Computed values

At the r2SCAN meta-GGA level, the Pt-In compound Pt3In4 (space group No. 123) shows a cell volume of 136.6 Å³ and a number of atoms in the cell of 7.

According to r2SCAN meta-GGA, silver copper gallium selenide (AgCuGa2Se4) (space group No. 82) has a cell volume of 372.8 Å³ and a number of atoms in the cell of 16.

At the DFT (PBEsol) level, gallium orthotantalate (space group No. 216) shows a volume of the conventional unit cell of 600.7 Å³, a number of formula units Z of 4 and a volume per atom of 25.03 Å³.

According to DFT (PBEsol), high quartz (silicon(IV) oxide) has a unit cell volume of 123.8 Å³, a number of formula units Z of 3 and a volume per atom of 13.76 Å³.